According to DFT (r2SCAN), a neutral vacancy on the La sublattice (VLa) in rhombohedral Rh9La2Sr in R-3m, no. 166 (36 atoms per supercell) has a mean outward shift of the defect site's first shell of neighbours of -0.054 Å and a largest shift of a host atom of 0.409 Å.